Simulation summary

compound & symmetry & functional & remark & result \\
\hline
Na2AgSc3Se6 & P-31m & r2SCAN+rVV10 & - & net moment 0.00 μB/formula unit \\
rhombohedral Cr$_{2}$Fe$_{2}$KSe$_{5}$ & R3m & DFT (r2SCAN) & - & net magnetic moment 0.00 μB per formula unit \\
monoclinic FeAgLaCaO$_{6}$ & Pc & r2SCAN+U & - & net magnetic moment 0.00 μB per formula unit \\
tetragonal Ga$_{6}$NiCe & P4/mmm & DFT (r2SCAN) & the magnetic order is undecided & magnetic moment 0.00 μB per formula unit \\